DFT results

## Ti0.267Hf0.733S3 [P21/m, no. 11], random solid solution
HSE06 results
gaps to the conduction edge at other points (near k = (0.2, 0, −0.05)): 1.90 eV
gaps to the conduction edge at other points (zone-boundary point k = (0.5, 0, 0)): 2.12 eV
gaps to the conduction edge at other points (zone-boundary point k = (0.5, 0, −0.5)): 2.13 eV

## Pd0.25Pt0.75S [P42/m, no. 84], random solid solution
HSE06 results
gaps to the conduction edge at other points (near k = (0.29, 0.39, 0.5)): 1.39 eV

## GaTe0.114S0.886 [P63/mmc], random alloy
HSE06 results
remark: The cell didn't keep the structure that is given, since the atoms of one kind of site moved 0.13 Å together, so its values are those of a distorted form
gaps to the conduction edge at other points (K): 2.42 eV

## SnTe0.625Se0.375 [Pnma, no. 62], random solid solution
HSE06 results
gaps to the conduction edge at other points (near k = (0, 0.32, 0)): 1.00 eV
gaps to the conduction edge at other points (near k = (0, 0.3, 0.24)): 1.04 eV
gaps to the conduction edge at other points (near k = (0, 0.22, 0)): 1.15 eV
gaps to the conduction edge at other points (near k = (0, 0.43, 0.1)): 1.23 eV

## Sb1.429Bi2.571GeTe7 [P-3m1, no. 164], random solid solution
HSE06 results
gaps to the conduction edge at other points (L): 0.99 eV
gaps to the conduction edge at other points (near k = (0.34, 0, 0.32)): 1.04 eV
gaps to the conduction edge at other points (near k = (0, 0.15, 0.13)): 1.08 eV

## Cu1.75Ag0.25ZnSiS4 [Pc, no. 7], random solid solution
HSE06 results
gaps to the conduction edge at other points (near k = (0.42, 0.02, −0.44)): 3.34 eV